Al<sub>17</sub>O<sub>21</sub>N<sub>3</sub> [P1], Al vacancy, site 1a at 0.0 1.0 0.51 / r²SCAN with HSE06 band edges (remark: further charges may be stable) / (2−/3−) defect level above the top of the valence band 2.67 eV / (2−/3−) defect level below the bottom of the conduction band 3.20 eV
Li<sub>3</sub>Ce<sub>2</sub>AgS<sub>6</sub> [C2/m] / HSE06 / calculated direct band gap 1.14 eV / calculated band gap including spin-orbit coupling 1.02 eV / calculated direct gap E<sub>g</sub>,dir with spin-orbit coupling included 1.02 eV
YPuS<sub>3</sub> [Pnma] / r2SCAN / E<sub>VBM</sub> − E<sub>VBM</sub>(opposite spin) 0.83 eV / spin splitting between the conduction band edges 0.26 eV
Ca<sub>2</sub>AgOsO<sub>6</sub> [R3] / r2SCAN / worst-axis ρ<sub>0λ</sub> 146 ×10⁻¹⁶ Ω m² / transport spin polarization P<sub>t</sub> 100 %
LaBiO4 [I41/a] / r²SCAN + spin-orbit coupling / intrinsic σ/τ along the a axis at 900 K 0.00055 ×10¹⁸ per Ω m s / intrinsic c-axis conductivity per unit relaxation time (σ<sub>c</sub>/τ) at T = 900 K 0.00052 ×10¹⁸ per Ω m s
Y<sub>4</sub>Zr<sub>3</sub>O<sub>12</sub> [P-1], native Zr interstitial / DD-RSH-CAM / (+/0) defect level above the top of the valence band 6.05 eV / (0/−) defect level above the top of the valence band 6.21 eV / (−/2−) defect level above the top of the valence band 6.62 eV / (−/2−) defect level below the bottom of the conduction band 0.54 eV
Cs2KAl3F12 [R-3m] / r2SCAN / E above hull 0.0 meV/atom / E<sub>coh</sub> 4.97 eV per atom / ρ 3.77 g/cc
CrV2O7 [Pa-3] / r²SCAN+U / DOS effective mass m<sub>d</sub>* of the conduction band 3.9 m0 / effective density of states at the conduction band edge at 300 K 1.9e+20 per cm³ / energy of the next same-spin conduction band above the lowest conduction band 0.00 eV / exchange splitting between the conduction band minima of the two spin channels 1.27 eV / hole mass 5.2 m0 / hole density-of-states effective mass 13 m0
SrTeF<sub>6</sub> [P2<sub>1</sub>/c] / r2SCAN / calculated direct band gap 5.98 eV
CaCu<sub>2</sub>P<sub>2</sub> [P-3m1] / PET-OMAD-S (machine-learned potential) / bulk modulus B 81 GPa
SrPt2Ge2 [P4/nmm], (001) surface, ending in Sr over Pt / r2SCAN / WF 2.09 eV
Pb<sub>2</sub>Sb<sub>2</sub>O<sub>4</sub>BrCl [Amm2], -1.6% uniaxial strain along [001] / r2SCAN / lowest zone-centre optic mode frequency (negative when imaginary) 56.89 1/cm / direction-averaged optical dielectric constant 5.434 / directionally averaged long-wavelength refractive index 2.331
PbPa<sub>2</sub>O<sub>7</sub> [R-3m] / r2SCAN / calculated band-gap energy 1.14 eV
Cs<sub>7</sub>K<sub>2</sub>Ag<sub>3</sub>As<sub>2</sub>I<sub>6</sub> [R-3m] / r²SCAN+rVV10 / atomic volume 39.4 Å3/atom
LiIO3 [Pna21] / r²SCAN + spin-orbit coupling / spin-orbit-induced spin splitting in the valence band 13 meV / energy separation of the spin-split conduction bands 21 meV / CB spin-splitting coefficient α 0.19 eV Å
diamond cubic Si [Fd-3m], Al on Si's site next to interstitial Si / HSE06 (remark: Al_Si–Si_i(+1) has rearranged away from the named sites) / pairing energy (Fermi level in the middle of the gap, positive = bound) 1.89 eV / pairing energy (Fermi level at the conduction band minimum, positive = bound) 0.87 eV / pairing energy (neutral pair from neutral constituents, positive = bound) 2.06 eV
AgZnGaS<sub>3</sub> [Cm], hole-type charge carriers / HSE06 + spin-orbit coupling / 600 K Seebeck coefficient when doped to 1e+18 carriers per cubic centimeter 667 μV/K / 600 K Seebeck coefficient when doped to 1e+19 carriers per cubic centimeter 468 μV/K / 600 K Seebeck coefficient when doped to 1e+20 carriers per cubic centimeter 271 μV/K / 600 K Seebeck coefficient when doped to 1e+21 carriers per cubic centimeter 88 μV/K
trirutile-type Bi<sub>2</sub>MgO<sub>6</sub>(101) deposited on TiO<sub>2</sub>(101) [P4<sub>2</sub>/mnm] / r²SCAN+rVV10 / work of separation 1.56 J m⁻² / shortest interfacial contact distance 1.79 angstrom / interface dipole 0.320 eV
Mg<sub>2</sub>Ti<sub>3</sub>O<sub>8</sub> [P6<sub>3</sub>mc], Mo-on-Ti substitution / the study of a defect (r²SCAN, against HSE06's band edges) / ΔH<sub>f</sub> of the defect at E<sub>F</sub> = E<sub>VBM</sub> + E<sub>g</sub>/2 in its most favorable growth limit -0.93 eV
Cd<sub>4</sub>TeS<sub>3</sub> [R3m], at 300 K / r²SCAN+rVV10 / phonon frequency below which 50% of the heat is carried for a grain size of 100 nm 46 1/cm / phonon frequency below which 90% of the heat is carried for a grain size of 100 nm 103 1/cm
Li4HfS4 [C2/m] / r2SCAN / avg. Bader charge (Li) 0.89 e / avg. Bader charge (Hf) 2.28 e / avg. Bader charge (S) -1.46 e
Mg<sub>3</sub>PN [P4/mbm] / r2SCAN / elastic tensor component C<sub>11</sub> 203 GPa / elastic tensor component C<sub>12</sub> 35.1 GPa / elastic tensor component C<sub>13</sub> 52.2 GPa / elastic tensor component C<sub>33</sub> 207 GPa / elastic tensor component C<sub>44</sub> 92.9 GPa / elastic tensor component C<sub>66</sub> 71.5 GPa
O3-NaScO2 [R-3m] / r2SCAN / average on-site IFC (Na) 68 N/m / average on-site IFC (Sc) 267 N/m / average on-site IFC (O) 169 N/m
spinel CuRh<sub>2</sub>S<sub>4</sub> / r2SCAN / spectral reflectance R(λ) at 450 nm 47 % / spectral reflectance R(λ) at 550 nm 41 % / spectral reflectance R(λ) at 633 nm 41 % / spectral reflectance R(λ) at 650 nm 41 %